Computed values

- Ti(NH3)2(CH4)F4·H2O [#1], gap: G0W0: the Bethe-Salpeter equation (on r²SCAN's bands, from G0W0's gap) computed energy of the lowest optically active exciton (with E_g from G0W0) 6.65 eV